Crystal & Theory & Remark & Material density [g cm⁻³] & Young's modulus (Y) [GPa] & Mean coordination number & Bond length (mean) [Å] & Formation energy per atom [eV per atom] \\
\hline
amorphous Ge$_{27}$As$_{39}$Se$_{34}$ (at.%) & r2SCAN+rVV10 & a learned potential made the glass & 4.699 & 29.125 & 2.923 & 2.450 & -0.035 \\